Simulation summary

r²SCAN+rVV10 gives monoclinic Pm₂NdTl₃Te₆ in C2/m, monoclinic a volume of 35.6 Å³/atom.
r2SCAN gives orthorhombic ReLi₂Cl₆ in Pnnm, orthorhombic a volume of 21.8 Å³/atom.
r2SCAN gives Ta4Mo3 in P6/mmm a volume of 17.4 Å³/atom.
r2SCAN predicts that hexagonal Mn₃N in P6₃22, hexagonal ((10-10) plane strained biaxially by -0.8%) has a volume of 11.4 Å³/atom.
PBEsol gives tetragonal AuCo₄ in I4/m, tetragonal (nonmagnetic calculation) a volume of 11.3 Å³/atom.
r²SCAN+rVV10 gives monoclinic Au₃Cs₆H₂Br in C2/m, monoclinic a volume of 41.2 Å³/atom.
r²SCAN+U gives tetragonal TaNiO₄ in I4₁md, tetragonal a volume of 10.7 Å³/atom.
r²SCAN+rVV10 gives monoclinic C₂HCl₅ in P2₁/c, monoclinic a volume of 20.1 Å³/atom.